Calculations on Sb4SeSn5 (I4/mmm) with r2SCAN+rVV10 yield an energy above hull (E_hull) of 25 meV/atom, a cohesive energy (E_coh) of 3.20 eV atom⁻¹, a N(E_F) of 0.38 per eV per atom, an unenhanced Sommerfeld coefficient γ of 8.9 mJ/(mol K²), a D_calc of 6.87 g/cc and a formation energy E_f calculated with spin–orbit coupling (SOC) of -0.078 eV atom⁻¹. With PBEsol+DMFT, we obtain for the (110) surface of TaFeRhZn intermetallic (F-43m) (6.4 Å thin film) a γ of 17.204 mJ/(mol K²). Calculations on CaPd3Al intermetallic (Cm) with r2SCAN yield an energy above hull (E_hull) of 84 meV/atom, a cohesive energy (E_coh) of 4.32 eV atom⁻¹, a N(E_F) of 0.27 per eV per atom, an unenhanced Sommerfeld coefficient γ of 3.25 mJ/(mol K²) and a D_calc of 7.12 g/cc. With r2SCAN, we obtain for Zr3NiIr2Al3 intermetallic (P-62m) an energy above hull (E_hull) of 12 meV/atom, a cohesive energy (E_coh) of 6.10 eV atom⁻¹, a N(E_F) of 0.42 per eV per atom, an unenhanced Sommerfeld coefficient γ of 8.91 mJ/(mol K²), a D_calc of 8.75 g/cc and a formation energy E_f calculated with spin–orbit coupling (SOC) of -0.905 eV atom⁻¹. Calculations on MgAg6Sn2 intermetallic (P42/mnm) with r2SCAN yield an energy above hull (E_hull) of 45 meV/atom, a cohesive energy (E_coh) of 2.84 eV atom⁻¹, a N(E_F) of 0.28 per eV per atom, an unenhanced Sommerfeld coefficient γ of 6.03 mJ/(mol K²), a D_calc of 8.89 g/cc and a formation energy E_f calculated with spin–orbit coupling (SOC) of -0.012 eV atom⁻¹. Calculations on ordered Y3Mg0.5Zn0.5 (I4/mmm) with r2SCAN yield an energy above hull (E_hull) of 55 meV/atom, a cohesive energy (E_coh) of 3.56 eV atom⁻¹, a N(E_F) of 0.89 per eV per atom, an unenhanced Sommerfeld coefficient γ of 8.44 mJ/(mol K²) and a D_calc of 4.42 g/cc. With r2SCAN, we obtain for La3Pd12Ga (P4/mmm) an energy above hull (E_hull) of 34 meV/atom, a cohesive energy (E_coh) of 4.71 eV atom⁻¹, a N(E_F) of 0.35 per eV per atom, an unenhanced Sommerfeld coefficient γ of 13.0 mJ/(mol K²) and a D_calc of 10.39 g/cc. With r2SCAN, we obtain for Zr2VMn3 intermetallic (R-3m) an energy above hull (E_hull) of 0.0 meV/atom, a cohesive energy (E_coh) of 4.46 eV atom⁻¹, a N(E_F) of 0.50 per eV per atom, an unenhanced Sommerfeld coefficient γ of 7.14 mJ/(mol K²) and a D_calc of 6.61 g/cc. With PBEsol+DMFT, we obtain for CN4Nb4W (P-6m2) a γ of 7.36 mJ/(mol K²). Calculations on the bismuth zinc ruthenium oxide Bi6Zn2Ru8O27 (C2) with r2SCAN yield an energy above hull (E_hull) of 44 meV/atom, a cohesive energy (E_coh) of 4.56 eV atom⁻¹, a N(E_F) of 0.13 per eV per atom, an unenhanced Sommerfeld coefficient γ of 13.3 mJ/(mol K²), a D_calc of 8.14 g/cc and a formation energy E_f calculated with spin–orbit coupling (SOC) of -1.163 eV atom⁻¹. With PBEsol+DMFT at 600 K with a fixed double counting, we obtain for the titanium iron antimonide Ti5FeSb2 (I4/mcm) a minimum of the magnetic-ion character at the VBM and at the CBM (DMFT, 0 if gapless or if the gap is set by a wide band) of 0.00 % and an electronic heat capacity coefficient by DMFT of 35.44 mJ/(mol K²). Calculations on the (010) surface of CrAl (Pnma) (4.1 Å film) with PBEsol+DMFT yield a γ of 12.832 mJ/(mol K²). Calculations on Hf3CoNi2Al3 intermetallic (P-62m) with r2SCAN yield an energy above hull (E_hull) of 23 meV/atom, a cohesive energy (E_coh) of 5.48 eV atom⁻¹, a N(E_F) of 0.54 per eV per atom, an unenhanced Sommerfeld coefficient γ of 11.43 mJ/(mol K²), a D_calc of 9.52 g/cc and a formation energy E_f calculated with spin–orbit coupling (SOC) of -0.605 eV atom⁻¹. Calculations on Ba2AuBi intermetallic (Fm-3m) with PET-OMAD-S (machine-learned potential) yield a wavenumber of the lowest-lying optical phonon at the Brillouin zone centre (negative if imaginary) of 31.04 cm⁻¹, a direction-averaged CLTE at 300 K of 25.53 ppm/°C, a macroscopic Grüneisen parameter at 300 K of 2.109, a heat capacity C_p at 300 K of 103.80 J/(mol K) and an entropy S at T = 298.15 K of 239.12 J/(mol K). Calculations on Ba3P4 (Fdd2) with r2SCAN+rVV10 yield a phonon contribution to the entropy (T = 50 K) of 36.4 J/(mol K), a phonon contribution to the entropy (T = 100 K) of 96.6 J/(mol K), a phonon contribution to the entropy (T = 200 K) of 189.7 J/(mol K), a phonon contribution to the entropy (T = 298 K) of 252.7 J/(mol K), a phonon contribution to the entropy (T = 600 K) of 370.3 J/(mol K) and a phonon contribution to the entropy (T = 1000 K) of 458.5 J/(mol K). With r2SCAN, quasi-harmonic to first order, at constant pressure, with the electrons' part, if any, we obtain for Fe3GaSn2 intermetallic (P6/mmm) a heat capacity at constant pressure at 300 K (r2SCAN) of 144.6 J/(mol K). With r2SCAN, we obtain for IrAuZn (P4/nmm) an energy above hull (E_hull) of 26 meV/atom, a cohesive energy (E_coh) of 4.15 eV atom⁻¹, a N(E_F) of 0.61 per eV per atom, an unenhanced Sommerfeld coefficient γ of 4.32 mJ/(mol K²), a D_calc of 16.65 g/cc and a formation energy E_f calculated with spin–orbit coupling (SOC) of -0.152 eV atom⁻¹. Calculations on the (100) surface of SrNiGeN (P4/nmm) (5.6 Å film) with PBEsol+DMFT yield a γ of 6.388 mJ/(mol K²). With PBEsol+DMFT, we obtain for CaMnCoP2 (I-4m2) a γ of 6.275 mJ/(mol K²). With PBEsol+DMFT, we obtain for VNi intermetallic (Pm-3m) a γ of 16.332 mJ/(mol K²). Calculations on Zr3Fe4Si4 (Immm) with r2SCAN yield an energy above hull (E_hull) of 19 meV/atom, a cohesive energy (E_coh) of 5.57 eV atom⁻¹, a N(E_F) of 0.48 per eV per atom, an unenhanced Sommerfeld coefficient γ of 12.5 mJ/(mol K²) and a D_calc of 6.24 g/cc. With r2SCAN+rVV10, we obtain for the copper mercury gallium selenide CuHg2GaSe4 (I-4) an energy above hull (E_hull) of 10 meV/atom, a cohesive energy (E_coh) of 2.83 eV atom⁻¹, a N(E_F) of 0.004 per eV per atom, an unenhanced Sommerfeld coefficient γ of 0.072 mJ/(mol K²), a D_calc of 7.07 g/cc and a formation energy E_f calculated with spin–orbit coupling (SOC) of -0.403 eV atom⁻¹. With PBEsol+DMFT, we obtain for the nickel niobium selenide NiNb2Se6 (C2/m) a γ of 5.625 mJ/(mol K²). Calculations on the gallium chromium selenide GaCr4Se8 (F-43m) with r2SCAN yield a phonon contribution to the entropy (T = 50 K) of 48 J/(mol K), a phonon contribution to the entropy (T = 100 K) of 151 J/(mol K), a phonon contribution to the entropy (T = 200 K) of 324 J/(mol K), a phonon contribution to the entropy (T = 298 K) of 442 J/(mol K), a phonon contribution to the entropy (T = 600 K) of 660 J/(mol K) and a phonon contribution to the entropy (T = 1000 K) of 826 J/(mol K). With r2SCAN+U, we obtain for LiNbO3-type manganese titanate (MnTiO3) a heat capacity C_v at 50 K of 9.5 J/(mol K), a heat capacity C_v at 100 K of 36.0 J/(mol K), a heat capacity C_v at 200 K of 76.5 J/(mol K), a heat capacity C_v at 298 K of 96.5 J/(mol K), a heat capacity C_v at 600 K of 116.0 J/(mol K) and a heat capacity C_v at 1000 K of 121.5 J/(mol K). In the lab, MnTiO3 (R-3) shows a heat capacity of 100.1 J/(mol K) (298 K). With r2SCAN, we obtain for AsPSnZn (I212121) a phonon contribution to the entropy (T = 50 K) of 16.0 J/(mol K), a phonon contribution to the entropy (T = 100 K) of 45.2 J/(mol K), a phonon contribution to the entropy (T = 200 K) of 95.2 J/(mol K), a phonon contribution to the entropy (T = 298 K) of 130.4 J/(mol K), a phonon contribution to the entropy (T = 600 K) of 197.2 J/(mol K) and a phonon contribution to the entropy (T = 1000 K) of 247.2 J/(mol K). Calculations on Ca2RuSn3 intermetallic (P63/mmc) with r2SCAN yield an energy above hull (E_hull) of 71 meV/atom, a cohesive energy (E_coh) of 3.85 eV atom⁻¹, a N(E_F) of 0.14 per eV per atom, an unenhanced Sommerfeld coefficient γ of 2.04 mJ/(mol K²), a D_calc of 6.38 g/cc and a formation energy E_f calculated with spin–orbit coupling (SOC) of -0.476 eV atom⁻¹. Calculations on the (001) surface of Pt2Ni5 intermetallic (C2/m) (5.7 Å thin film) with PBEsol+DMFT yield a γ of 149.66 mJ/(mol K²). With r2SCAN, we obtain for Ni8Si2As (Immm) an energy above hull (E_hull) of 56 meV/atom, a cohesive energy (E_coh) of 4.82 eV atom⁻¹, a N(E_F) of 0.47 per eV per atom, an unenhanced Sommerfeld coefficient γ of 12.2 mJ/(mol K²) and a D_calc of 8.18 g/cc. With r2SCAN, we obtain for the yttrium palladium phosphide Y2Pd3P (Fmmm) an energy above hull (E_hull) of 183 meV/atom, a cohesive energy (E_coh) of 5.02 eV atom⁻¹, a N(E_F) of 0.28 per eV per atom, an unenhanced Sommerfeld coefficient γ of 3.96 mJ/(mol K²) and a D_calc of 7.45 g/cc. With PET-MAD, harmonic, at constant volume, on a structure that the potential relaxed and DFT didn't, we obtain for the calcium hafnium arsenide Ca4HfAs4 (P-43n) a harmonic phonon heat capacity at 298 K calculated with a machine-learned potential of 214.2 J/(mol K). With r2SCAN, harmonic, at constant volume, we obtain for Er2PtAu intermetallic (Pmc21) an isochoric heat capacity at 298 K from r2SCAN harmonic lattice dynamics of 98.0 J/(mol K).